Simulation summary

## Pd4Bi3 (I4/mmm)
r2SCAN results
heat of formation: -0.20 eV per atom